First-principles data

- WGe2 [Pnma], electrons: r2SCAN + SOC (remark: The undoped crystal's own electrons and holes change the coefficient by 10 μV/K or more up to 10²⁰ per cm³ at 300 K, up to 10²¹ at 600 K and up to 10²¹ at 900 K, and the second set's often at heavier doping and lower temperature too. Those values, of which some even have their sign reversed, hang on the overlap, and on giving electrons and holes the same relaxation time. HSE06 gives these bands no gap) (S²σ/τ)_max at T = 300 K 1.4 ×10¹⁰ W/(m K² s), (S²σ/τ)_max at T = 600 K 4.9 ×10¹⁰ W/(m K² s), (S²σ/τ)_max at T = 900 K 8.8 ×10¹⁰ W/(m K² s)
- KAu2In3 [P6/mmm]: DFT (PBEsol) magnetization M 0.00 μB/atom